First-principles data

DFT (r2SCAN) gives Fe6CoPt2Ni [P4mm] (at 7.5 GPa) a volume change of -3.373 %.
r2SCAN + SOC predicts that Ca2PbSnCl8 [P2/m] has a spin splitting of the valence band of 0.00 meV, a coefficient α of the SOC-induced valence-band spin splitting of 0.00 eV Å, a conduction band spin-splitting energy of 0.00 meV and a SOC-induced spin-splitting parameter α (conduction band) of 0.00 eV Å.
DFT (r2SCAN) predicts that Zn3GaAl3 [P63/m] has a zinc electric field gradient (V_zz) of -1.41 ×10²¹ V/m², a η_Q(Zn) of 0.49, an unsigned quadrupole coupling constant (QCC) of Zn of 4.16 MHz, a highest Zn NQR frequency of 1.20 MHz, a gallium electric field gradient (V_zz) of -0.24 ×10²¹ V/m² and a η_Q(Ga) of 0.00.
DFT (r2SCAN) gives SrLaPdGe₂ [#12] a worst-axis resistivity scaling figure of merit ρ_0 × λ of 45.2 ×10⁻¹⁶ Ω m².